crystal & symmetry & functional & deformation potential E$_{def}$ of the valence band [eV] \\
\hline
wolframite-type MgWO4 & P2/c & strained cells' levels (r²SCAN, without spin-orbit coupling) & 1.6 \\